{"formula": "AuCuBr6", "sg": "P3", "xc": "DFT (LDA)", "remark": "doubtful: it includes the strain energy of another functional's geometry", "configurational energy (R-3 ordering taken as zero) [meV/atom]": 4.162}